[r²SCAN+rVV10] trigonal FPb2Se2Tl (No. 156): cell volume (6 atoms) = 156.0 Å³, volume per atom = 26.00 Å³
[PBEsol] NiBi2O6 (Pnnm): unit cell volume (18 atoms) = 250.0 Å³
[PBE] F3KZn fluoroperovskite: unit-cell volume = 70.56 Å³, number of formula units Z = 1
[r2SCAN] BaAg5In (Pnma): volume of the conventional unit cell (Z = 4) = 623.0 Å³, volume per atom = 22.25 Å³
[r²SCAN+rVV10] tetragonal AgAlSe4Si (No. 82): volume of the unit cell = 338.5 Å³, number of atoms in the cell = 14
[PBE] hexagonal CuPt3 (No. 187): unit cell volume (4 atoms) = 59.68 Å³, volume per atom = 14.92 Å³
[r2SCAN] Zr3RuGa3 (C2/m): cell volume V = 515.8 Å³, number of atoms in the cell = 28, volume per atom = 18.42 Å³
[PBEsol] rhombohedral CdTe2Zn (No. 160): cell volume V (hexagonal axes) = 372.1 Å³, number of formula units Z = 3
[r2SCAN] cubic BaCaO8Y4 (No. 216): volume of the conventional unit cell = 937.5 Å³, number of formula units Z = 4
[r2SCAN] trigonal Ir3Si2 (No. 164): unit cell volume (5 atoms) = 70.55 Å³
[r2SCAN] rhombohedral AlMoO12P3 (No. 148): unit-cell volume (hexagonal axes, 102 atoms) = 1317 Å³
[r²SCAN+rVV10] trigonal BiCu3S4Sn (No. 143): unit cell volume (Z = 6) = 1135 Å³, volume per atom = 21.01 Å³
[r2SCAN] monoclinic Ba2PPt6Sb (No. 12): conventional cell volume = 444.2 Å³, number of formula units Z = 2
[r²SCAN+D3(BJ)] trigonal ordered K0.5Na0.5CuSe (No. 164): volume of the unit cell (6 atoms) = 127.1 Å³
[PBEsol] Rb2RuHgF6 (Fm-3m): unit cell volume = 836.5 Å³, number of atoms in the cell = 40, volume per atom = 20.91 Å³
[LDA] trigonal C2LaNY2 (No. 164): unit cell volume = 96.86 Å³, number of formula units Z = 1